Task: estimate the PBE+D3(BJ) result for PtHfSe2Te2 [Pm, #6].
Answer: cell volume (6 atoms) 146.4 Å³

Task: estimate the r2SCAN+rVV10 result for Sr2GeTe2S2 [P21/m, #11].
Answer: cell volume (14 atoms) 402.1 Å³

Task: estimate the r2SCAN+rVV10 result for MnAg4O3S [P1, #1].
Answer: cell volume 808.9 Å³ and number of formula units Z 6

Task: estimate the HSE06 hybrid DFT result for In2YCsBr3Cl3 [P1, #1].
Answer: cell volume (Z = 1) 401.0 Å³ and volume per atom 40.10 Å³

Task: estimate the CHGNet 0.3.0 (machine-learned potential) result for CoB (cobalt monoboride) [Cmcm, #63].
Answer: cell volume (Z = 4) 61.90 Å³ and volume per atom 7.738 Å³

Task: estimate the r2SCAN meta-GGA result for Ba2AlNbO6 (barium aluminum niobate) [Fm-3m, #225].
Answer: cell volume 507.2 Å³ and number of formula units Z 4

Task: estimate the DFT (PBEsol) result for Pb2NiSr [Cmcm, #63].
Answer: cell volume (Z = 4) 415.9 Å³

Task: estimate the DFT (PBEsol) result for WNbZr2C4 [C2/m, #12].
Answer: cell volume 184.4 Å³, number of formula units Z 2 and volume per atom 11.53 Å³

Q: What does r2SCAN meta-GGA give for RhLaAs [I41md, #109]?
A: The cell volume (Z = 4) is 264.4 Å³.

Task: estimate the DFT (PBE) result for ilmenite-type LiTaO3 [R-3].
Answer: cell volume (hexagonal axes) 347.9 Å³, number of formula units Z 6 and volume per atom 11.60 Å³

Task: estimate the r2SCAN meta-GGA result for ZnCu3Mg2S6 [P2/m, #10].
Answer: cell volume 192.7 Å³ and number of formula units Z 1

Q: What does r2SCAN+U give for ZnGe2VO6 [P21/c, #14]?
A: The cell volume (Z = 4) is 470.8 Å³ and the volume per atom is 11.77 Å³.